We ran r2SCAN, harmonic on K2NiF4-type Ba2ZrO4 and found that its softest optical mode frequency at the Γ point (r2SCAN, negative for an unstable mode) is 82 cm^-1, its maximum Γ-point phonon frequency ω_max (r²SCAN, no non-analytic term correction) is 533 cm^-1, its lowest phonon frequency at cell-doubling wave vectors from r2SCAN (negative values denote imaginary modes) is 46 cm^-1, its r²SCAN minimum phonon frequency (negative if imaginary, otherwise set to 0) is 0 cm^-1, its maximum phonon energy ħω_max (r²SCAN) is 776 cm^-1 and its mode-averaged phonon frequency ω_avg from the r2SCAN meta-GGA is 252 cm^-1.
We ran r2SCAN+U on SrCo2F6 (space group P-31m) and found that its root-mean-square displacement of Sr along one axis at 298 K is 0.097 Å, its root-mean-square displacement of Co along one axis at 298 K is 0.097 Å and its root-mean-square displacement of F along one axis at 298 K is 0.130 Å.